Computed values

| Crystal | Symmetry | Case | Method | Result | expt. |
|---|---|---|---|---|---|
| zinc-blende AlP | F-43m | - | Boltzmann equation in r2SCAN | relative coherence contribution to the lattice thermal conductivity at 300 K (BTE, r2SCAN) 0.00 %; κph anisotropy ratio (max/min, 300 K, r2SCAN-BTE) 1.00; lattice contribution to the thermal conductivity along the least conducting axis at 300 K, calculated by solving the BTE with the r²SCAN functional 106.44 W m⁻¹ K⁻¹; mean relative spectral width of the phonon modes at 300 K from Boltzmann transport theory at the r²SCAN level 0.30 %; average κL (r2SCAN, 300 K) 106.44 W m⁻¹ K⁻¹ | thermal conductivity = 0.9 W/(cm K) (zincblende) |
| (NH4)2PaF7 | P2_1/c | (1 0 -1) slab, F-terminated, with F beneath, from the bulk band edges | HSE06 | surface EA 4.09 eV | - |
| orthorhombic GeS2 | Fdd2 | - | r2SCAN+rVV10 | dE_g/dP -6.2 meV/GPa; calculated volumetric deformation potential of the energy gap 0.13 eV; calculated volume deformation potential of the minimum direct band gap 0.27 eV; bulk modulus (K) 20.4 GPa | GeS2 (amorphous): bulk modulus = 13.5 GPa |
| Y2Pt4CuSb3 | P-4m2 | - | r²SCAN | ⟨ε2^inter⟩ (800–2500 nm) 32 | - |
| La2Mg2Co | P4/mmm | - | r²SCAN | CIE L* 78; CIELAB a* 3; colour coordinate b* 7; chroma in the CIE L*a*b* colour space 7 | - |
| hcp Al | - | +1.8% shear strain between [0001] and [11-20] | HSEsol | calculated energy gap 0.00 eV | unstrained Al (phase not stated): band gap = 0 eV (a metal, no gap) |
| Ag2CuGeSe4 | I-4 | - | r²SCAN | elastic tensor component C16 -0.9 GPa | - |
| RbNa2AgSO | Pmn2_1 | - | PBEsol | volume 23.8 Å3/atom | - |
| ScFe2Al10 | Cmcm | - | r²SCAN | worst-axis resistivity scaling figure of merit ρ0 × λ 51.7 ×10⁻¹⁶ Ω m² | - |
| ZrWO5 | P2_1/c | - | r²SCAN | calculated energy gap 3.90 eV | - |
| YbTaH7 | P21/m | - | r²SCAN | Im ε_inter at ħω = 0.5 eV 9.4; Im ε_inter at ħω = 0.75 eV 13; Im ε_inter at ħω = 1 eV 5.4; Im ε_inter at ħω = 1.25 eV 1.4; Im ε_inter at ħω = 1.5 eV 0.54; Im ε_inter at ħω = 2 eV 1.8 | - |
| Pb3EuI8 | R-3m | - | r2SCAN+rVV10 | net spin moment 0.58 μB per atom | - |
| ScCoGe | Pnma | - | r²SCAN | net spin moment 0.00 μB per atom | - |
| BaAuScTe3 | Pnma | - | r2SCAN+rVV10 | calculated Eg (direct) 0.49 eV; calculated energy gap including spin-orbit interaction 0.38 eV | - |
| BiGaTeO6 | P312 | - | r²SCAN | pressure dependence ∂νi/∂P of the highest-frequency vibration 4.6 cm-1/GPa; Grüneisen constant of the highest-frequency vibration 0.95; minimum mode Grüneisen parameter for frequencies at or above 50 cm-1 0.2; B 147 GPa | - |
| Hf4NiSi | P4/mcc | - | r²SCAN | Hf 5d partial density of states at the Fermi level per eV per Hf atom 0.86; Ni 3d partial density of states at the Fermi level per eV per Ni atom 0.24; Si 3p partial density of states at the Fermi level per eV per Si atom 0.14 | - |